Simulation summary

lead sulphide (Cmcm, #63); RS-DDH (remark: doubtful); optical extinction coefficient at a wavelength of 589 nm: 0.440